Computed values

At the r2SCAN+rVV10 level, DyK3As2S8 (C2/c) shows an enthalpy of formation of -1.08 eV atom⁻¹.
According to r²SCAN, Bi2FeZr6 (P-62m) has an enthalpy of formation of -0.34 eV atom⁻¹.
According to r2SCAN+rVV10, C8H20Cu3N2O14P4 (P-1) has an enthalpy of formation of -0.86 eV atom⁻¹.
According to PBEsol+D3(BJ), Zn6S5Se (P3m1) (remark: doubtful: it includes the strain energy of another functional's geometry) has an enthalpy of formation of -0.82 eV atom⁻¹.
According to r²SCAN, Ni2Zr4H9 (P-1) has an enthalpy of formation of -0.51 eV atom⁻¹.
At the GGA-PBEsol level, TiW2C3 (P63/mmc) shows an enthalpy of formation of -0.50 eV atom⁻¹.
At the PET-MAD-S 1.6+D3(BJ) (machine-learned potential) level, YLu2F3Br6 (C2/m) shows an enthalpy of formation of -3.01 eV atom⁻¹.
At the r²SCAN level, YFe (P63/mmc) shows an enthalpy of formation of 0.33 eV atom⁻¹.
According to HSE, BiAlHg2O6 (R3) has an enthalpy of formation of -1.07 eV atom⁻¹.
According to r2SCAN-L, ZrGe (Fm-3m) has an enthalpy of formation of -0.79 eV atom⁻¹.
According to r²SCAN, Mo5Nb4Ta (P4/mmm) has an enthalpy of formation of -0.14 eV atom⁻¹.
At the r²SCAN level, ZnRu2Mg (I4/mmm) shows an enthalpy of formation of 0.12 eV atom⁻¹.